cubic perovskite RbSnBr3 / HSEsol / cell volume V (5 atoms) 190.8 Å³
Ba3Ni2O6 (space group I4/mmm) / MACE-MPA-0 (machine-learned potential) / unit cell volume (Z = 2) 350.7 Å³